First-principles data

r²SCAN+rVV10 gives triclinic Lu(NH3)Br3 (P-1) a mean Bader basin volume (Lu) of 13.8 Å³, a mean Bader basin volume (N) of 17.5 Å³, a mean Bader basin volume (H) of 3.9 Å³ and a mean Bader basin volume (Br) of 39.3 Å³.

r²SCAN+U predicts that rhombohedral K2TlNi3F12 (R-3m) has a mean Bader basin volume (K) of 23.8 Å³, a mean Bader basin volume (Tl) of 15.3 Å³, a mean Bader basin volume (Ni) of 7.9 Å³ and a mean Bader basin volume (F) of 14.9 Å³.

r²SCAN+rVV10 predicts that Cs2LiCaBr5 (Cmc21) has a mean Bader basin volume (Cs) of 38.3 Å³, a mean Bader basin volume (Li) of 4.0 Å³, a mean Bader basin volume (Ca) of 14.0 Å³ and a mean Bader basin volume (Br) of 44.2 Å³.

DFT-r2SCAN predicts that rhombohedral BaNiRhCu (R3m) has a mean Bader basin volume (Ba) of 28.0 Å³, a mean Bader basin volume (Ni) of 16.0 Å³, a mean Bader basin volume (Rh) of 23.8 Å³ and a mean Bader basin volume (Cu) of 15.9 Å³.

DFT-r2SCAN gives Ba5Al5Sn (P-6m2) a mean Bader basin volume (Ba) of 31.0 Å³, a mean Bader basin volume (Al) of 28.4 Å³ and a mean Bader basin volume (Sn) of 60.9 Å³.

DFT-r2SCAN predicts that CeP2O7 (P212121) has a mean Bader basin volume (Ce) of 16.4 Å³, a mean Bader basin volume (P) of 2.8 Å³ and a mean Bader basin volume (O) of 18.3 Å³.

DFT-r2SCAN gives SrRhIrSn2 (P4/nmm) a mean Bader basin volume (Sr) of 18.6 Å³, a mean Bader basin volume (Rh) of 22.8 Å³, a mean Bader basin volume (Ir) of 28.0 Å³ and a mean Bader basin volume (Sn) of 20.9 Å³.

DFT-r2SCAN gives rhombohedral Li8HgAl2 (R-3m) a mean Bader basin volume (Li) of 4.0 Å³, a mean Bader basin volume (Hg) of 55.9 Å³ and a mean Bader basin volume (Al) of 49.5 Å³.

DFT-r2SCAN gives Ta2Co3Ni3 (Pmmm) a mean Bader basin volume (Ta) of 12.3 Å³, a mean Bader basin volume (Co) of 11.7 Å³ and a mean Bader basin volume (Ni) of 11.7 Å³.

DFT-r2SCAN predicts that Sr2Ca3Zn4 (P21/c) has a mean Bader basin volume (Sr) of 24.3 Å³, a mean Bader basin volume (Ca) of 17.7 Å³ and a mean Bader basin volume (Zn) of 42.6 Å³.

DFT-r2SCAN gives orthorhombic VCoNiPt (Pmmm) a mean Bader basin volume (V) of 9.2 Å³, a mean Bader basin volume (Co) of 11.3 Å³, a mean Bader basin volume (Ni) of 11.3 Å³ and a mean Bader basin volume (Pt) of 17.9 Å³.

r²SCAN+rVV10 gives monoclinic Ba6As2IBr3 (C2/m) a mean Bader basin volume (Ba) of 30.7 Å³, a mean Bader basin volume (As) of 46.8 Å³, a mean Bader basin volume (I) of 49.1 Å³ and a mean Bader basin volume (Br) of 41.7 Å³.

DFT-r2SCAN predicts that orthorhombic Sc2ZrSe (Cmcm) has a mean Bader basin volume (Sc) of 13.9 Å³, a mean Bader basin volume (Zr) of 29.5 Å³ and a mean Bader basin volume (Se) of 25.8 Å³.

r²SCAN+rVV10 gives hexagonal Ca5As3 (P63/mcm) a mean Bader basin volume (Ca) of 15.6 Å³ and a mean Bader basin volume (As) of 41.2 Å³.

DFT-r2SCAN predicts that tetragonal Ca2ZnIn (P4/mmm) has a mean Bader basin volume (Ca) of 15.5 Å³, a mean Bader basin volume (Zn) of 33.4 Å³ and a mean Bader basin volume (In) of 40.8 Å³.

DFT-r2SCAN predicts that rhombohedral Ba4La2Ti3Nb2O18 (R-3m) has a mean Bader basin volume (Ba) of 20.9 Å³, a mean Bader basin volume (La) of 18.2 Å³, a mean Bader basin volume (Ti) of 6.8 Å³, a mean Bader basin volume (Nb) of 8.9 Å³ and a mean Bader basin volume (O) of 12.6 Å³.

r²SCAN+rVV10 predicts that triclinic C9H8CuN4O3 (P-1) has a mean Bader basin volume (Cu) of 9.3 Å³, a mean Bader basin volume (C) of 10.0 Å³, a mean Bader basin volume (O) of 14.4 Å³, a mean Bader basin volume (N) of 15.8 Å³ and a mean Bader basin volume (H) of 6.0 Å³.

DFT-r2SCAN gives monoclinic Al4GeO8 (C2/m) a mean Bader basin volume (Al) of 3.4 Å³, a mean Bader basin volume (Ge) of 6.0 Å³ and a mean Bader basin volume (O) of 13.6 Å³.

DFT-r2SCAN predicts that monoclinic Y2Zr2O7 (yttrium zirconate) (P21) has a mean Bader basin volume (Y) of 12.6 Å³, a mean Bader basin volume (Zr) of 10.2 Å³ and a mean Bader basin volume (O) of 14.2 Å³.

DFT-r2SCAN predicts that MgGa6 (P4/nbm) has a mean Bader basin volume (Mg) of 7.8 Å³ and a mean Bader basin volume (Ga) of 20.5 Å³.

DFT-r2SCAN gives tetragonal Rh5Pd (P4/mmm) a mean Bader basin volume (Rh) of 13.8 Å³ and a mean Bader basin volume (Pd) of 14.3 Å³.

DFT-r2SCAN gives orthorhombic TaW2Si6 (C222) a mean Bader basin volume (Ta) of 13.2 Å³, a mean Bader basin volume (W) of 15.2 Å³ and a mean Bader basin volume (Si) of 13.2 Å³.

DFT-r2SCAN predicts that monoclinic Pd2Pt3Cu4 (C2/m) has a mean Bader basin volume (Pd) of 14.7 Å³, a mean Bader basin volume (Pt) of 17.0 Å³ and a mean Bader basin volume (Cu) of 10.6 Å³.

r²SCAN+rVV10 gives monoclinic K2TiSnCl8 (P2/m) a mean Bader basin volume (K) of 21.4 Å³, a mean Bader basin volume (Ti) of 8.4 Å³, a mean Bader basin volume (Sn) of 22.5 Å³ and a mean Bader basin volume (Cl) of 33.1 Å³.